DFT results

compound; symmetry; system; method; remark; result
TaS2Br; Cmcm, No. 63; -; r2SCAN+rVV10 shifted to the HSE06 gap; -; "refractive index at long wavelengths 3.07; electronic permittivity 9.44; refractive index at 589 nm 3.22; birefringence at long wavelengths 0.932; birefringence at 589 nm 0.774; onset of direct absorption at 1 per μm 1.13 eV"
ZrPN3; C2/c, No. 15; T/K = 600; r2SCAN; -; "cubic forces at classical thermal displacements percent of harmonic 17; four phonon percent of heat carrying phonons scattering 11; tunnelling percent of conductivity 18"
Rb2Ga2P2S9; Pmn2_1, No. 31; -; r2SCAN and r2SCAN+rVV10; signs depend on the cell's orientation; "ions' part of the Pockels coefficient (r51) 0.57 pm/V; ions' part of the Pockels coefficient (r33) 0.31 pm/V; ions' part of the Pockels coefficient (r13) 0.18 pm/V; ions' part of the Pockels coefficient (r42) -0.18 pm/V; ions' part of the Pockels coefficient (r23) 0.67 pm/V"
K3Pm2SmTe6; C2/m, No. 12; -; HSE06; 4f levels left out; calculated band gap 1.86 eV
Fe80P20 glass; -; -; r2SCAN; a learned potential made the glass; "density 7.114 g/cm³; mean coordination 12.2; mean bond length 2.570 Å; formation energy -0.102 eV/atom"
Ca2HfO4; Pbca, No. 61; -; r2SCAN; -; cohesive energy with spin-orbit coupling 6.57 eV/atom
ordered KI0.25Cl0.75; Cmmm, No. 65; -; r2SCAN with spin–orbit coupling; -; "valence spin splitting 0.00 meV; valence spin splitting coefficient α 0.00 eV Å; conduction spin splitting 0.00 meV; conduction spin splitting coefficient α 0.00 eV Å"
Rb2CaThO4; P2/m, No. 10; -; r2SCAN; -; "lowest optical phonon at the zone centre (negative if imaginary) 54.33 cm⁻¹; mean electronic relative permittivity 3.330; long-wavelength refractive index (mean over directions) 1.825"